First-principles data

According to r²SCAN, WZnO$_{4}$ [P2/c] (partner: Ag(001), face: (0 1 0)) has a work of adhesion W$_{ad}$ on Ag(001) (r2SCAN) of 0.31 J/m^2, a ratio of work of adhesion to work of cohesion for the interface with Ag(001) (DFT-r2SCAN) of 0.16 and a r2SCAN interface energy with Ag(001) of 1.15 J/m^2.